First-principles data

Mo2OBr4 (C2/m) by r2SCAN+U+rVV10 -> unit-cell volume (Z = 2) 348.7 Å³
ordered In0.625Ga0.375Se (P3m1) by r2SCAN+D3(BJ) -> unit cell volume 441.4 Å³, number of atoms in the cell 16, volume per atom 27.58 Å³
Al2RhRu2Ti (Cmmm) by HSE06 hybrid DFT -> cell volume (12 atoms) 161.8 Å³, volume per atom 13.49 Å³
SiSn (Pmna) by DFT (PBEsol) -> unit cell volume 210.0 Å³, number of formula units Z 4